Simulation summary

crystal  space group  functional  unit cell volume [Å³]  number of formula units Z  volume per atom [Å³]
orthorhombic CdZn2Te3  C222, orthorhombic  PET-OMat-S (machine-learned potential)  340.8  2  28.40